DFT results

## CaB2C2 (I4/mcm), at 300 K
r2SCAN meta-GGA results
median speed (heat carriers along the worst direction): 3.5 km/s
median lifetime (heat carriers along the worst direction): 8.0 ps

## Mg2 O4 Pd1 (Cmmm), at 600 K
r2SCAN meta-GGA results
median speed (heat carriers along the worst direction): 3.0 km/s
median lifetime (heat carriers along the worst direction): 6.8 ps

## Al5Sb3Te3 (Pmm2), at 300 K
r2SCAN+rVV10 results
median speed (heat carriers along the best direction): 1.5 km/s
median lifetime (heat carriers along the best direction): 29 ps

## Ca1 Ga2 S4 (Cccm), at 300 K
r2SCAN meta-GGA results
median speed (heat carriers along the worst direction): 1.9 km/s
median lifetime (heat carriers along the worst direction): 7.7 ps